DFT results

Hf₄NbIn₃ (space group P4/mmm, #123); DFT (r2SCAN); minimum hafnium–niobium bond distance d_min: 2.88 Å; minimum hafnium–indium bond distance d_min: 3.07 Å
Ca₃Ag₂Cl₈ (space group C2/m, #12); DFT (r2SCAN); density: 2.93 g/cm³; formation energy with respect to competing phases: 20 meV/atom; cohesive energy: 3.80 eV per atom
PrOCl(001) on top of CaSe(100), fit 2; r2SCAN+rVV10; work of separation W_sep: 0.276 J m-2; smallest cross-interface atomic separation: 3.13 Å; interfacial dipole shift: -0.0309 eV
KI(110) on top of KSmS₂(101̄4); r2SCAN+rVV10; work of separation W_sep: 0.311 J m-2; smallest cross-interface atomic separation: 3.15 Å; interfacial dipole shift: -0.278 eV
tellurium(IV) oxide (space group Pmc2₁, #26); r2SCAN+rVV10; conduction-band effective mass: 0.97 m_0
I4/mmm Pr2O2Te(101) on Fm-3m HfO2(111); r2SCAN+rVV10; work of separation W_sep: 0.510 J m-2; smallest cross-interface atomic separation: 2.54 Å; interfacial dipole shift: -0.187 eV
ScNiRuZn (space group F4̄3m, #216); DFT (r2SCAN); C_abs/V of a small sphere in water (400–700 nm): 15 μm²/μm³; C_abs/V of a small sphere in water (700–1350 nm): 5.4 μm²/μm³
C₁₇H₁₅BF₂N₂O₂ (space group P1̄, #2); r2SCAN+rVV10 shifted to the HSE06 gap; calculated offset of the absorption onset above the band gap: 0.00 eV; direct absorption onset at α = 10 μm⁻¹: 2.56 eV; α at 589 nm (direct transitions only): 0.00 per μm